Sc₃Cu₂Au in P3̄m1, trigonal / DFT (r2SCAN) / unit cell volume 214.0 Å³ / number of atoms in the cell 12